First-principles data

Formula	Space group	Functional	Result
silver aluminum zirconium oxide AgAlZr2O6	Pmm2, #25	DFT (r2SCAN)	volume of the conventional unit cell 134.2 Å³; number of atoms in the cell 10
rock-salt SnS	-	DFT (PBEsol)	volume of the conventional unit cell 188.7 Å³; number of formula units Z 4; volume per atom 23.59 Å³
Y4Fe3PdO12	P21/c	DFT (r2SCAN)	volume of the unit cell (40 atoms) 456.0 Å³; volume per atom 11.40 Å³
Ca4CrRhV2O12	P-1, #2	r2SCAN+U	unit-cell volume (Z = 1) 215.4 Å³
chalcopyrite CuGaTe2	-	DFT-LDA	volume of the unit cell 413.2 Å³; number of formula units Z 4
lead tin selenide PbSnSe3	R3m, #160	rev-vdW-DF2	volume of the unit cell (hexagonal axes, 15 atoms) 408.4 Å³
stishovite (SiO2)	P42/mnm	DFT (PBEsol)	cell volume (Z = 2) 47.62 Å³
ferroelectric LiTaO3	R3c	SevenNet-0 (machine-learned potential)	unit cell volume (hexagonal axes, 30 atoms) 326.5 Å³